Simulation summary

| compound | symmetry | theory | highest infrared-active longitudinal optical mode frequency [cm-1] |
|---|---|---|---|
| cubic InRuNbMg | No. 216 | r2SCAN meta-GGA | 315 |
| NiGeTeO6 | P-31c | r²SCAN+U and HSE06 | 757 |
| tetragonal MgCaSi₂P₄ | No. 82 | r2SCAN meta-GGA | 541 |
| β-zinc oxalate | - | r2SCAN meta-GGA | 1761 |
| hexagonal ZnMg₂BN₃ | No. 194 | r2SCAN meta-GGA | 1868 |
| vacancy-ordered double perovskite cesium platinum iodide | - | r²SCAN and r²SCAN+rVV10 | 179 |
| monoclinic SiPN₃ | No. 4 | r2SCAN meta-GGA | 1485 |
| YF3 | P63/m | r2SCAN meta-GGA | 483 |